Simulation summary

DFT (PBEsol) predicts that Be2Ni2Si [P3m1] has a volume of the unit cell (5 atoms) of 52.20 Å³ and a volume per atom of 10.44 Å³.

PBE0 gives AgAsI6Li2 [R-3] a volume of the unit cell (hexagonal axes) of 957.5 Å³ and a number of formula units Z of 3.

DFT (r2SCAN) predicts that MgCoSi2 [Cmcm] has a volume of the unit cell of 232.8 Å³ and a number of formula units Z of 4.

PBE+D3(BJ) gives MoSe4Ti [P-3m1] a volume of the unit cell (Z = 2) of 243.4 Å³.

DFT (PBEsol) gives CaMnP2Ti [I-4m2] a volume of the unit cell (10 atoms) of 160.9 Å³.

DFT (r2SCAN) gives NiPt3 [R-3m] a volume of the unit cell (hexagonal axes, 24 atoms) of 346.1 Å³ and a volume per atom of 14.42 Å³.

r²SCAN+rVV10 predicts that I3RbSc [Pnma] has a volume of the unit cell (Z = 4) of 768.2 Å³.

HSE06+D3(BJ) predicts that MoS3TaTe [P3m1] has a volume of the unit cell (6 atoms) of 112.9 Å³ and a volume per atom of 18.81 Å³.

DFT (r2SCAN) gives Ba2Sn [I4/mmm] (remark: doubtful: it relaxed to a cell whose proportions differ from the given one's by over 8%) a volume of the unit cell of 292.1 Å³ and a number of formula units Z of 2.

r²SCAN+rVV10 predicts that K2P2S6 [Immm] has a volume of the unit cell of 503.6 Å³ and a number of atoms in the cell of 20.

SevenNet-l3i5 (machine-learned potential) predicts that LaLuTi2O6 [I-42m] has a volume of the unit cell of 237.6 Å³ and a number of atoms in the cell of 20.

r²SCAN+D4+SOC gives CuLaMgZn [F-43m] a volume of the unit cell (Z = 4) of 333.6 Å³ and a volume per atom of 20.85 Å³.

DFT (PBEsol) predicts that MgZr2Rh [P4mm] has a volume of the unit cell (4 atoms) of 76.67 Å³.

hybrid DFT (HSE06) gives La6Co2Ni [P-31m] a volume of the unit cell (Z = 1) of 291.3 Å³.

rVV10 predicts that MoNbS2Se2 [P-6m2] has a volume of the unit cell (6 atoms) of 123.9 Å³.

DFT (r2SCAN) predicts that Ga12NiO19 [R-3] has a volume of the unit cell (hexagonal axes) of 1000 Å³ and a number of formula units Z of 3.